DFT results

Within hybrid DFT (HSE06), monoclinic Ag4PbCl6 [Cm] is found to have a calculated energy gap of 2.79 eV.